We ran DFT (r2SCAN) on rhombohedral YScIn2N4 (R-3m, No. 166) and found that its calculated E_gap is 2.37 eV.

When Al2In2PAs3 on Al3InAs2Sb2 at −2% strain, anion first is calculated with LDA (remark: positive if it keeps its carrier in the second material), the valence band discontinuity is 0.292 eV and the conduction band edge offset is -0.120 eV.